DFT results

When AgCu2Sb [P-6m2] is calculated with PBE, the volume is 18.4 Å³ per atom.
We ran HSE06 on Br2HK [I4/mcm] and found that its volume is 28.9 Å³ per atom.
When O3Rh2 [R-3c] is calculated with HSE06, the volume is 10.4 Å³ per atom.
We ran LDA on ordered AlSb0.25As0.75 [P-43m] and found that its volume is 23.8 Å³ per atom.